First-principles data

PdAgCuS4 in Imma
functional: DFT (PBEsol)
cell volume (28 atoms): 504.2 Å³

Ta2IrAl3 in P63/mmc
functional: DFT (PBEsol)
cell volume (Z = 2): 181.4 Å³
volume per atom: 15.12 Å³

rhombohedral Al2LiNbO6 in R3
functional: DFT (r2SCAN)
cell volume (hexagonal axes, Z = 3): 283.6 Å³

tetragonal Al2CoYZn in I4mm
functional: DFT (r2SCAN)
cell volume (10 atoms): 171.6 Å³

cubic Ge3O8Zn2 in P4_332
functional: DFT (r2SCAN)
cell volume: 554.8 Å³
number of formula units Z: 4

Zr2TiNb6 in Fmmm
functional: vdW-DF3-opt2
cell volume: 670.2 Å³
number of formula units Z: 4

cubic double perovskite AgCs2I6Sb
functional: r2SCAN+rVV10
cell volume: 1687 Å³
number of formula units Z: 4

Ta2Mo3IrAl2 in P4mm
functional: DFT (PBEsol)
cell volume (Z = 1): 124.4 Å³
volume per atom: 15.55 Å³

LaAl3C3 in P-6m2
functional: DFT (r2SCAN)
cell volume (Z = 1): 92.82 Å³

monoclinic Hf3S8Zr in P2/m
functional: DFT (PBEsol)
cell volume (12 atoms): 265.9 Å³

orthorhombic CPa in Cmcm
functional: r2SCAN+rVV10
cell volume (8 atoms): 126.4 Å³
volume per atom: 15.80 Å³

orthorhombic SeZn in C222
functional: PBEsol+D3
cell volume (Z = 6): 241.9 Å³

monoclinic BaCa3O5Sr in Cm
functional: DFT (r2SCAN)
cell volume (20 atoms): 318.7 Å³

rhombohedral Cl6In2NaTi in R-3
functional: DFT (PBEsol)
cell volume (hexagonal axes, 30 atoms): 764.8 Å³

cubic AlCl6Cs2K in Fm-3m
functional: DFT (r2SCAN)
cell volume: 1206 Å³
number of formula units Z: 4
volume per atom: 30.15 Å³

cubic Fe5O8Zn in F-43m
functional: DFT (PBE)
cell volume (Z = 4): 606.2 Å³

tetragonal Ge2Pd2Sr in I4/mmm
functional: PET-OMat-S (machine-learned potential)
cell volume (10 atoms): 205.4 Å³

tetragonal BeTe2Zn in P-4m2
functional: DFT (r2SCAN)
cell volume (4 atoms): 102.1 Å³

Bi2O2ClBr in P4mm
functional: r2SCAN+rVV10
cell volume (6 atoms): 118.4 Å³

hexagonal OZr in P-62m
functional: PET-OMat-S (machine-learned potential)
cell volume: 77.13 Å³
number of atoms in the cell: 6
volume per atom: 12.85 Å³

tetragonal InLa2Ni2 in P4/mbm
functional: PET-OMat-S (machine-learned potential)
cell volume (Z = 2): 227.3 Å³

tetragonal CrCuPt2 in P4/mmm
functional: hybrid DFT (HSE06)
cell volume (Z = 1): 56.01 Å³
volume per atom: 14.00 Å³

monoclinic Hf4NbRe4Ta3 in P2/m
functional: DFT (PBE)
cell volume: 224.3 Å³
number of atoms in the cell: 12

rhombohedral AlGaIn2Sb4 in R3m
functional: AM05
cell volume (hexagonal axes): 768.2 Å³
number of formula units Z: 3

cubic IrMg2Nb in F-43m
functional: DFT (r2SCAN)
cell volume (Z = 4): 261.8 Å³

β-NaO3V
functional: r2SCAN+rVV10
cell volume (Z = 4): 265.4 Å³
volume per atom: 13.27 Å³

hexagonal CdPd in P6_3/mmc
functional: DFT (r2SCAN)
cell volume: 69.28 Å³
number of atoms in the cell: 4
volume per atom: 17.32 Å³

LiBrF2 in R-3m
functional: DFT (PBEsol)
cell volume (hexagonal axes): 181.3 Å³
number of atoms in the cell: 12
volume per atom: 15.11 Å³

orthorhombic AgTa in Cmmm
functional: vdW-DF2
cell volume: 76.99 Å³
number of atoms in the cell: 4

hexagonal AsB in P6_3/mmc
functional: rev-vdW-DF2
cell volume (4 atoms): 74.03 Å³

orthorhombic InS4Sn2 in Cmmm
functional: DFT (r2SCAN)
cell volume (14 atoms): 338.5 Å³

orthorhombic AlGa3P2Sb2 in Cmm2
functional: B3LYP
cell volume: 407.6 Å³
number of formula units Z: 2